First-principles data

- Na2MgSiO4 (Pc): r2SCAN conduction-band effective mass 0.46 m_0
- TiSn3S6Se2 (C2), -0.8% biaxial strain in the (100) plane: PET-OMat-S (machine-learned potential) energy difference ΔE with respect to the unstrained lattice 0.593 meV/atom, mean in-plane stress σ∥ (positive = tensile) -0.492 GPa
- Cr₂P₃ (C2/m): r2SCAN PDOS(EF) of chromium 3d orbitals per eV per atom of Cr 0.24, PDOS(EF) of phosphorus 3p orbitals per eV per atom of P 0.12
- wurtzite GaN (P6₃mc), substitutional iron on the gallium site paired with substitutional germanium on the gallium site: r2SCAN E_bind (positive = bound) for Fe_Ga⁰ + Ge_Ga⁺ -> (Fe_Ga–Ge_Ga)⁺ 0.02 eV, E_bind (positive = bound) for Fe_Ga⁻ + Ge_Ga⁺ -> (Fe_Ga–Ge_Ga)⁰ 0.55 eV
- Ga₃As₂Sb (P3̄m1): PBEsol atomic volume 20.2 Å3/atom
- LiLaEuS₃ (C2/m): r2SCAN plasma energy ħω_p 0.60 eV, vF,rms 1.17 ×10⁵ m/s, bulk resistivity × electron mean free path 304 ×10⁻¹⁶ Ω m², minimum plasma energy ħω_p 0.47 eV, maximum plasma energy ħω_p 0.75 eV, figure of merit ρλ along the optimal transport axis 193 ×10⁻¹⁶ Ω m²
- HfTiZrPd (P4mm): PBEsol (remark: without LO-TO splitting) highest Γ-point phonon frequency 246 cm^-1
- C (Fd3̄m): r2SCAN magnetization M 0.00 μB/atom
- FeRu₂Ir (Pnma): r2SCAN electric field gradient Vzz at Fe -0.82 ×10²¹ V/m², η of the EFG at Fe 0.72
- Y₆SnSe₂S₃ (C2/m): r2SCAN Y 4d orbital occupancy per atom 2.1, Sn 5s orbital occupancy per atom 1.3, DOS-weighted average of E − EF over occupied Sn 5s states -7.61 eV, Sn 5p orbital occupancy per atom 3.2, DOS-weighted average of E − EF over occupied Sn 5p states -1.90 eV, Se 4p orbital occupancy per atom 4.7
- La₂Zr₂O₇(110)/GaO₂H(100) heterojunction: r²SCAN+rVV10 with HSE06 band edges valence band offset ΔEv (positive if lower in GaO₂H) 1.13 eV, conduction band offset ΔEc (positive if lower in GaO₂H) 1.16 eV
- La₂InO₂ (I4/mmm): HSE06 density of electronic states g(E) within roughly 0.2 eV on either side of the Fermi level 0.531 states/eV per atom
- ZrCr₅P₃(212̄) surface (P2₁/m): r2SCAN surface energy γ 1.42 J/m^2
- CdAlIO₆ (P3̄1c): r2SCAN one-dimensional rms displacement of Cd atoms at 298 K 0.079 Å, one-dimensional rms displacement of Al atoms at 298 K 0.069 Å, one-dimensional rms displacement of I atoms at 298 K 0.057 Å, one-dimensional rms displacement of O atoms at 298 K 0.078 Å
- Rb₂MgMnCl₆ (R3̄m): r²SCAN+U+rVV10 valence-band hole effective mass within the ab plane 2.5 m_0
- Ba₅In₆ (P6̄m2): r2SCAN DOS at EF 0.57 per eV per atom
- KBiHg₂F₈ (Pmmm): r2SCAN conduction-band effective mass 1.00 m_0
- Zn₂GaPN₄ (I4̄), nitrogen on the gallium site: r²SCAN with HSE06 band edges zero-phonon line energy E_ZPL for capture of a hole by the defect with charge -1 2.30 eV, reorganization energy for hole capture by the q = -1 defect 0.72 eV, average phonon energy for hole capture in charge state -1 65 meV, classical barrier ΔEb for non-radiative hole capture in the -1 charge state 0.87 eV, photoluminescence peak energy for radiative recombination of a valence-band hole with the defect in charge state -1 1.58 eV, free-to-bound emission linewidth at 300 K (hole capture in charge state -1) 0.55 eV
- C₁₃H₁₅Cl₂NO₃Ru (P1̄): r²SCAN+rVV10 electron effective mass along a direction 14° from [100] 6.1 m_0, electron effective mass m* along a direction tilted 13° from the reciprocal axis b* 11 m_0, electron m* at 3° relative to the a–b plane normal 23 m_0
- SrPdPt₂Ge₂ (P3̄m1): r2SCAN shear elastic modulus 37.8 GPa, Young modulus 101 GPa, Poisson ratio (ν) 0.34, volumetric mass density 10.4 g/cm^3, B 96.2 GPa, AU 2.0
- CaAl₁₂O₁₉ (P6₃mc): r2SCAN conduction-band effective mass 0.45 m_0
- ScInN2 (P2/m): r2SCAN formation enthalpy -0.96 eV atom⁻¹
- LiTlCe₂Br₈ (P2/m): HSE06 theoretical smallest direct gap 3.86 eV
- Ta3WTe2S6 (Imm2): r²SCAN+rVV10 unscreened Drude plasma energy 2.20 eV, minimum principal-axis bare plasma energy ħω_p,min 0.41 eV, energy of the lowest-lying plasmon 21.05 eV, solar absorptance αs (opaque) 68 %, daylight transmittance of a 10 nm film 52 %, hyperbolic bandwidth 0.37 eV